When Fe6AuGa (space group R-3m, #166) is calculated with r2SCAN, the volume of the conventional unit cell (hexagonal axes) is 311.3 Å³ and the number of atoms in the cell is 24.
We ran PBE+U on K2NaMnF6 (space group I4/mmm) and found that its volume of the conventional unit cell (20 atoms) is 304.0 Å³ and its volume per atom is 15.20 Å³.
When Ta3Ti (space group Cmmm, #65) is calculated with PBE, the volume of the conventional unit cell is 144.2 Å³ and the number of formula units Z is 2.
We ran r2SCAN+U on K2LiCeCl6 (space group P2_1/c, #14) and found that its volume of the conventional unit cell (Z = 2) is 556.2 Å³ and its volume per atom is 27.81 Å³.
We ran r2SCAN+rVV10 on Tm4Y3P3S6 (space group P31m, #157) and found that its volume of the conventional unit cell is 378.9 Å³, its number of atoms in the cell is 16 and its volume per atom is 23.68 Å³.
When LaRh6Sb4 (space group P-6m2) is calculated with r2SCAN, the volume of the conventional unit cell (11 atoms) is 202.9 Å³ and the volume per atom is 18.45 Å³.
When PdAgZnIn (space group F-43m) is calculated with r2SCAN+SOC, the volume of the conventional unit cell (16 atoms) is 265.2 Å³.
We ran PET-MAD-S 1.6 (machine-learned potential) on CaPdSnGe (space group R3m, #160) and found that its volume of the conventional unit cell (hexagonal axes, 12 atoms) is 285.3 Å³ and its volume per atom is 23.77 Å³.
When C2ONCl (space group P-1, #2) is calculated with rev-vdW-DF2, the volume of the conventional unit cell is 176.4 Å³, the number of formula units Z is 2 and the volume per atom is 17.64 Å³.
We ran r2SCAN+rVV10 on GaAsS4 (space group I-4, #82) and found that its volume of the conventional unit cell (12 atoms) is 279.1 Å³.
We ran r2SCAN+U on LuCr2Mo5O12 (space group R3, #146) and found that its volume of the conventional unit cell (hexagonal axes) is 696.0 Å³ and its number of atoms in the cell is 60.
When ordered InSb0.5As0.5 (space group P3m1, #156) is calculated with PET-OMat-S (machine-learned potential), the volume of the conventional unit cell (4 atoms) is 132.5 Å³ and the volume per atom is 33.13 Å³.
When CsTlNiBr4 (space group P2_1/m, #11) is calculated with r2SCAN+U+rVV10, the volume of the conventional unit cell (14 atoms) is 464.8 Å³ and the volume per atom is 33.20 Å³.
We ran PBE on NbZrO4 (space group P-4m2, #115) and found that its volume of the conventional unit cell (6 atoms) is 66.82 Å³ and its volume per atom is 11.14 Å³.
We ran r2SCAN+rVV10 on CaTlI3 (space group P21/m) and found that its volume of the conventional unit cell is 408.9 Å³ and its number of formula units Z is 2.
When Hf2VIn (space group P4/mmm, #123) is calculated with optB86b-vdW, the volume of the conventional unit cell is 77.84 Å³, the number of atoms in the cell is 4 and the volume per atom is 19.46 Å³.
When Lu2ScInGaN5 (space group Imm2, #44) is calculated with HSE06, the volume of the conventional unit cell is 241.3 Å³, the number of atoms in the cell is 20 and the volume per atom is 12.07 Å³.
We ran PBE on ordered Ge1.5Si1.5N4 (space group R-3m, #166) and found that its volume of the conventional unit cell (hexagonal axes, 42 atoms) is 393.5 Å³ and its volume per atom is 9.369 Å³.
We ran PET-OMat-S (machine-learned potential) on CLYC (Cs2LiYCl6) and found that its volume of the conventional unit cell (Z = 4) is 1197 Å³ and its volume per atom is 29.92 Å³.
When RbHS (space group P2_1/m, #11) is calculated with r2SCAN+rVV10, the volume of the conventional unit cell is 153.6 Å³ and the number of atoms in the cell is 6.
We ran PBEsol on ZnCd2Te3 (space group Cmc2_1, #36) and found that its volume of the conventional unit cell is 760.4 Å³ and its number of formula units Z is 4.
We ran SevenNet-l3i5 (machine-learned potential) on EuSiCO (space group P3m1, #156) and found that its volume of the conventional unit cell (Z = 1) is 65.72 Å³ and its volume per atom is 16.43 Å³.
We ran PET-OMat (a learned potential that was trained on PBE), at its own relaxed structure and not DFT's on Hf3Si2 (space group P4/mbm, #127) and found that its volume of the conventional unit cell is 181.0 Å³ and its number of atoms in the cell is 10.
We ran HSE06 on Ag2ZnZrTe4 (space group I-4, #82) and found that its volume of the conventional unit cell is 521.7 Å³, its number of formula units Z is 2 and its volume per atom is 32.61 Å³.